{"formula": "PtNiS4", "sg": "P2/m", "xc": "PBEsol+DMFT", "Sommerfeld coefficient [mJ/(mol K²)]": 5.538}
{"formula": "BaNi", "sg": "Cmcm", "xc": "DFT-r2SCAN", "distance to the convex hull [meV atom⁻¹]": 94, "cohesive energy (E_coh) [eV/atom]": 3.27, "density of states at the Fermi energy [per eV per atom]": 0.52, "unrenormalized Sommerfeld coefficient γ0 [mJ/(mol K²)]": 2.44, "calculated density [g/cc]": 4.86}
{"formula": "α-TiPt", "xc": "PBEsol+DMFT", "Sommerfeld coefficient [mJ/(mol K²)]": 5.700}
{"formula": "LaIn2", "sg": "Imma", "xc": "DFT-r2SCAN", "isochoric heat capacity CV at T = 50 K [J/(mol K)]": 42.3, "isochoric heat capacity CV at T = 100 K [J/(mol K)]": 63.6, "isochoric heat capacity CV at T = 200 K [J/(mol K)]": 71.7, "isochoric heat capacity CV at T = 298 K [J/(mol K)]": 73.5, "isochoric heat capacity CV at T = 600 K [J/(mol K)]": 74.4, "isochoric heat capacity CV at T = 1000 K [J/(mol K)]": 74.7}
{"formula": "ZnTaO3F", "sg": "P-1", "xc": "DFT-r2SCAN", "vib. entropy (50 K) [J/(mol K)]": 12.6, "vib. entropy (100 K) [J/(mol K)]": 39.0, "vib. entropy (200 K) [J/(mol K)]": 91.8, "vib. entropy (298 K) [J/(mol K)]": 134.4, "vib. entropy (600 K) [J/(mol K)]": 224.4, "vib. entropy (1000 K) [J/(mol K)]": 297.6}
{"formula": "TiMnCu4Al2", "sg": "P4/mmm", "xc": "DFT-r2SCAN", "distance to the convex hull [meV atom⁻¹]": 15, "cohesive energy (E_coh) [eV/atom]": 4.10, "density of states at the Fermi energy [per eV per atom]": 0.37, "unrenormalized Sommerfeld coefficient γ0 [mJ/(mol K²)]": 6.96, "calculated density [g/cc]": 6.46}
{"formula": "W2IrRh", "sg": "Cmmm", "xc": "PBEsol+DMFT", "Sommerfeld coefficient [mJ/(mol K²)]": 4.100}
{"formula": "NaInGe2O6", "sg": "C2/c", "xc": "DFT-r2SCAN", "vib. entropy (50 K) [J/(mol K)]": 14, "vib. entropy (100 K) [J/(mol K)]": 53, "vib. entropy (200 K) [J/(mol K)]": 135, "vib. entropy (298 K) [J/(mol K)]": 202, "vib. entropy (600 K) [J/(mol K)]": 350, "vib. entropy (1000 K) [J/(mol K)]": 470}
{"formula": "TiGaAl", "sg": "I41/amd", "xc": "PBEsol+DMFT", "Sommerfeld coefficient [mJ/(mol K²)]": 2.670}
{"formula": "K2LiVO4", "sg": "C2/m", "xc": "DFT-r2SCAN", "vib. entropy (50 K) [J/(mol K)]": 18.4, "vib. entropy (100 K) [J/(mol K)]": 60.0, "vib. entropy (200 K) [J/(mol K)]": 134.4, "vib. entropy (298 K) [J/(mol K)]": 192.0, "vib. entropy (600 K) [J/(mol K)]": 312.0, "vib. entropy (1000 K) [J/(mol K)]": 409.6}
{"formula": "Nb6RhPd", "sg": "Pm-3", "xc": "DFT-r2SCAN", "distance to the convex hull [meV atom⁻¹]": 14, "cohesive energy (E_coh) [eV/atom]": 6.26, "density of states at the Fermi energy [per eV per atom]": 0.82, "unrenormalized Sommerfeld coefficient γ0 [mJ/(mol K²)]": 15.44, "calculated density [g/cc]": 9.27}
{"formula": "Ca2InBiAs", "sg": "P21/m", "xc": "r2SCAN+rVV10", "distance to the convex hull [meV atom⁻¹]": 34, "cohesive energy (E_coh) [eV/atom]": 3.46, "density of states at the Fermi energy [per eV per atom]": 0.17, "unrenormalized Sommerfeld coefficient γ0 [mJ/(mol K²)]": 2.00, "calculated density [g/cc]": 5.67, "formation energy with SOC [eV/atom]": -0.916}
{"formula": "corundum V2O3", "case": "-2% biaxial strain parallel to (11-20)", "xc": "PBEsol+DMFT", "Sommerfeld coefficient [mJ/(mol K²)]": 32.305}
{"formula": "amorphous Al68Mg23B9 oxynitride with 9% N", "xc": "r2SCAN+rVV10", "remark": "a learned potential made the glass", "lattice vibrational entropy at 300 K [k_B per atom]": 1.64, "zero-point energy per atom [meV atom⁻¹]": 91.7}
{"formula": "YSbAs2", "sg": "Pm", "xc": "r2SCAN+rVV10", "distance to the convex hull [meV atom⁻¹]": 73, "cohesive energy (E_coh) [eV/atom]": 4.16, "density of states at the Fermi energy [per eV per atom]": 0.04, "unrenormalized Sommerfeld coefficient γ0 [mJ/(mol K²)]": 0.40, "calculated density [g/cc]": 5.90, "formation energy with SOC [eV/atom]": -0.846}
{"formula": "SrO", "sg": "P63/mmc", "observed": "SrO (Fm-3m): linear thermal expansion coefficient 13.9 10⁻⁶/K (293 to 1473 K), heat capacity 45 J/(mol K) (298 K); SrO (NaCl structure, Fm-3m): Grüneisen parameter 1.68 (from thermal data); SrO (NaCl type, Fm-3m): linear thermal expansion coefficient 13.5 10⁻⁶/K; SrO (rock salt, Fm-3m): linear thermal expansion coefficient 13.72 10⁻⁶/K (293 to 593 K, X-ray diffraction)", "xc": "PET-OMAD-S (machine-learned potential)", "softest optical mode frequency at q = 0 (negative if unstable) [cm⁻¹]": 121.5, "direction-averaged CLTE at 300 K [ppm/K]": 9.134, "α⊥c(300 K) [ppm/K]": 7.124, "linear thermal expansion coefficient parallel to the c axis at 300 K [ppm/K]": 13.15, "macroscopic Grüneisen parameter at 300 K": 1.086, "heat capacity Cp at 300 K [J/(mol K)]": 44.82}
{"formula": "Hf2Ir5Be2Al", "sg": "P4/mbm", "xc": "r2SCAN, quasi-harmonic to first order, at constant pressure, with the electrons' part, if any", "r2SCAN isobaric heat capacity at 300 K [J/(mol K)]": 220}
{"formula": "Sc4Ru3In", "sg": "P4/mmm", "xc": "PBEsol+DMFT", "Sommerfeld coefficient [mJ/(mol K²)]": 10.880}
{"formula": "BaLaPd2", "sg": "Pmmn", "xc": "r2SCAN, harmonic", "upper bound over lower bound of the lowest forbidden phonon frequency range (DFT-r2SCAN, 1 if there is none)": 1, "r2SCAN ZPE [meV atom⁻¹]": 14.5, "S_vib(298 K, r2SCAN) [J/(mol K)]": 204.0}
{"formula": "CrNbO4", "sg": "I-4m2", "xc": "a learned potential, harmonic, at constant volume, on a structure that the potential relaxed and DFT didn't", "MLIP harmonic CV(298 K) [J/(mol K)]": 109.2}
{"formula": "amorphous Si53Mg39La8 oxynitride with 15% N", "xc": "r2SCAN+rVV10", "remark": "a learned potential made the glass", "lattice vibrational entropy at 300 K [k_B per atom]": 1.82, "zero-point energy per atom [meV atom⁻¹]": 91.2}
{"formula": "Ba5In4Te4S7", "sg": "Imm2", "xc": "r2SCAN+rVV10", "isochoric heat capacity CV at T = 50 K [J/(mol K)]": 218, "isochoric heat capacity CV at T = 100 K [J/(mol K)]": 358, "isochoric heat capacity CV at T = 200 K [J/(mol K)]": 450, "isochoric heat capacity CV at T = 298 K [J/(mol K)]": 476, "isochoric heat capacity CV at T = 600 K [J/(mol K)]": 492, "isochoric heat capacity CV at T = 1000 K [J/(mol K)]": 496}
{"formula": "PtNi8 (110)", "sg": "I4/mmm", "case": "10.6 Å thin film", "xc": "PBEsol+DMFT", "Sommerfeld coefficient [mJ/(mol K²)]": 258.12}
{"formula": "Ag6ZnAl", "sg": "P-6m2", "xc": "DFT-r2SCAN", "distance to the convex hull [meV atom⁻¹]": 31, "cohesive energy (E_coh) [eV/atom]": 2.81, "density of states at the Fermi energy [per eV per atom]": 0.29, "unrenormalized Sommerfeld coefficient γ0 [mJ/(mol K²)]": 5.36, "calculated density [g/cc]": 9.29}